Computed values

## TlZn(SO₄)Cl in #14
r²SCAN results
ω_max: 1240 cm^-1
highest long-wavelength LO phonon frequency ωLO: 1240 cm^-1
average phonon frequency: 379 cm^-1
equivalent Debye temperature for the first phonon frequency moment: 728 K
widest gap in the phonon density of states: 312 cm^-1
E_ZPE: 70.5 meV per atom

## Ca₆N₂Te₃ in #167
r²SCAN+rVV10 results
ω_max: 526 cm^-1
highest long-wavelength LO phonon frequency ωLO: 526 cm^-1
average phonon frequency: 197 cm^-1
equivalent Debye temperature for the first phonon frequency moment: 378 K
widest gap in the phonon density of states: 15 cm^-1
E_ZPE: 36.7 meV per atom

## L12 ScPd3 in Pm-3m
r²SCAN results
ω_max: 216 cm^-1
average phonon frequency: 145 cm^-1
equivalent Debye temperature for the first phonon frequency moment: 278 K
widest gap in the phonon density of states: 0 cm^-1
E_ZPE: 27.0 meV per atom
isochoric specific heat capacity (298 K): 0.262 J/(g K)

## Au₂InTe₃ in #9
r²SCAN+rVV10 results
ω_max: 172 cm^-1
average phonon frequency: 98 cm^-1
equivalent Debye temperature for the first phonon frequency moment: 187 K
widest gap in the phonon density of states: 22 cm^-1
E_ZPE: 18.2 meV per atom
isochoric specific heat capacity (298 K): 0.164 J/(g K)

## Cd(H₂PO₄)₂·2H₂O in #14
r²SCAN+rVV10 results
ω_max: 3394 cm^-1
highest long-wavelength LO phonon frequency ωLO: 3394 cm^-1
average phonon frequency: 921 cm^-1
equivalent Debye temperature for the first phonon frequency moment: 1767 K
widest gap in the phonon density of states: 1004 cm^-1
E_ZPE: 171.3 meV per atom

## TiTaVO₆ in #102
r²SCAN+U results
ω_max: 843 cm^-1
average phonon frequency: 372 cm^-1
equivalent Debye temperature for the first phonon frequency moment: 715 K
widest gap in the phonon density of states: 32 cm^-1
E_ZPE: 69.3 meV per atom
isochoric specific heat capacity (298 K): 0.450 J/(g K)

## AgCuInGaTe4 in I-4
r²SCAN+rVV10 results
ω_max: 212 cm^-1
highest long-wavelength LO phonon frequency ωLO: 212 cm^-1
average phonon frequency: 117 cm^-1
equivalent Debye temperature for the first phonon frequency moment: 225 K
widest gap in the phonon density of states: 21 cm^-1
E_ZPE: 21.8 meV per atom

## BiTeO₄ in #5
r²SCAN results
ω_max: 741 cm^-1
highest long-wavelength LO phonon frequency ωLO: 741 cm^-1
average phonon frequency: 326 cm^-1
equivalent Debye temperature for the first phonon frequency moment: 626 K
widest gap in the phonon density of states: 15 cm^-1
E_ZPE: 60.7 meV per atom

## ZnBeSe₂ in #115
r²SCAN results
ω_max: 543 cm^-1
highest long-wavelength LO phonon frequency ωLO: 543 cm^-1
average phonon frequency: 231 cm^-1
equivalent Debye temperature for the first phonon frequency moment: 443 K
widest gap in the phonon density of states: 119 cm^-1
E_ZPE: 43.0 meV per atom

## ordered Cd₀.₂₅Zn₀.₇₅Te in #215
r²SCAN+rVV10 results
ω_max: 198 cm^-1
highest long-wavelength LO phonon frequency ωLO: 198 cm^-1
average phonon frequency: 121 cm^-1
equivalent Debye temperature for the first phonon frequency moment: 232 K
widest gap in the phonon density of states: 0 cm^-1
E_ZPE: 22.5 meV per atom

## BaB₂S₄ in #167
r²SCAN+rVV10 results
ω_max: 951 cm^-1
highest long-wavelength LO phonon frequency ωLO: 951 cm^-1
average phonon frequency: 342 cm^-1
equivalent Debye temperature for the first phonon frequency moment: 655 K
widest gap in the phonon density of states: 333 cm^-1
E_ZPE: 63.5 meV per atom

## SrNi12B6 in R-3m
r²SCAN results
ω_max: 628 cm^-1
average phonon frequency: 304 cm^-1
equivalent Debye temperature for the first phonon frequency moment: 584 K
widest gap in the phonon density of states: 123 cm^-1
E_ZPE: 56.6 meV per atom
isochoric specific heat capacity (298 K): 0.453 J/(g K)

## layered alpha-lithium aluminate
r²SCAN results
ω_max: 856 cm^-1
highest long-wavelength LO phonon frequency ωLO: 856 cm^-1
average phonon frequency: 459 cm^-1
equivalent Debye temperature for the first phonon frequency moment: 880 K
widest gap in the phonon density of states: 0 cm^-1
E_ZPE: 85.3 meV per atom
lab value: LiAlO2 (phase not stated): Debye temperature 676 K (calorimetric, low-temperature heat capacity)